DFT results

* orthorhombic CsPbGaSe3 (cesium lead gallium selenide) (space group Cmcm): r2SCAN+rVV10 theoretical lowest direct energy gap with spin–orbit effects 1.06 eV
* bct In(101) deposited on tetragonal GeO2(100): r2SCAN+rVV10 minimum interfacial distance 2.47 Å, interfacial dipole -1.51 eV
* HfVCoSi2 (space group I-4m2), on the lattice of HfZrCoSi2: r²SCAN (remark: doubtful) orbital contribution to the magnetic moment of the most magnetic element -0.059 μB
* ZrNbP (space group Pnma): r²SCAN lightness (L*) 79, colour parameter a* -1, b* coordinate in CIELAB colour space 4, CIELAB chroma C* 4
* rhombohedral Al(H2PO4)3 (space group R3c): HSE06 theoretical bandgap 7.6 eV
* trigonal KCaBe2(BO3)2F (space group P-31c), at 600 K: r²SCAN single-grain lattice thermal conductivity κ_l (a axis, 100 nm grain) 3.0 W/mK, b-axis lattice thermal conductivity of a single 100 nm grain 3.0 W/mK, lattice contribution to the thermal conductivity along c within one grain of size 100 nm 1.8 W/mK
* cubic Fr2KEuBr6 (francium potassium europium bromide) (space group Fm-3m): r2SCAN+rVV10 local magnetic moment on Eu 6.22 μB, local magnetic moment on Br -0.04 μB
* hexagonal holmium manganite (space group P6_3cm): revPBE+D3 (remark: 4f moments left out) net magnetization 0.3 Bohr magnetons per atom
* Nb on O-terminated diamond(001): r2SCAN with HSE06 band edges (remark: this method failed its lab check) barrier height Φ_Bn 3.47 eV, barrier height Φ_Bp 1.82 eV
* orthorhombic CeIr3Si2 (cerium iridium silicide) (space group Imma): r²SCAN V_zz(Si) -2.87 ×10²¹ V/m², EFG asymmetry (Si) 0.84
* tetragonal scandium oxyfluoride (space group P4_12_12): r²SCAN distance to the convex hull 102 meV per atom, cohesive energy (E_coh) 6.56 eV atom⁻¹, theoretical density 3.51 g cm⁻³
* bixbyite indium(III) oxide (space group Ia-3), Mg_In–F_O center: HSE06 charge-state transition level (+1/0) referenced to the VBM 0.36 eV, charge-state transition level (+1/0) under the CBM 2.24 eV
* rhombohedral Pb2Zn3STe4 (space group R3m): PBEsol (remark: doubtful: the gap is so narrow that the bands may be inverted) harmonic mean of the directional hole effective masses 0.313 m_0
* orthorhombic Ti-Pd-Al compound Ti6Pd5Al (space group Immm): r²SCAN shear modulus of elasticity 51.6 GPa, Young modulus 139 GPa, lateral contraction ratio ν 0.35, theoretical density 7.54 g cm⁻³, bulk modulus of elasticity 154 GPa, Ranganathan–Ostoja-Starzewski anisotropy index 2.3
* hexagonal CaGa2AlON3 (space group P6_3mc): r²SCAN enthalpy of formation -1.5 eV atom⁻¹
* tetragonal In4PAsSb2 (space group I-42m): r²SCAN cell parameter a 6.277 Å, c-axis length 12.59 Å, theoretical density 5.414 g cm⁻³, avg. NN distance r_NN 2.664 Å, average distance between In and its 4 nearest neighbours 2.723 Å